First-principles data

At the r²SCAN level, YGaAlN3 [Cc] shows a formation energy of -1.31 eV per atom.
At the r²SCAN level, Sc2InSe [R3m] shows a formation energy of -1.08 eV per atom.